Calculated properties

* PaTlSe₃ in R-3: r2SCAN+rVV10 energy above hull 12 meV/atom, cohesive energy 4.66 eV/atom, density 6.88 g/cm³, formation energy with spin-orbit coupling -1.182 eV/atom